First-principles data

Formula, Space group, System, Method, Lattice thermal conductivity within one 100 nm grain (a) [W/(m K)], Lattice thermal conductivity within one 100 nm grain (b) [W/(m K)], Lattice thermal conductivity within one 100 nm grain (c) [W/(m K)]
WTmO4Cl, "P-1, No. 2", at 300 K, r2SCAN, 1.8, 2.1, 2.0
Al3LaCaO7, "Cmm2, No. 35", at 300 K, r2SCAN, 1.9, 2.2, 1.6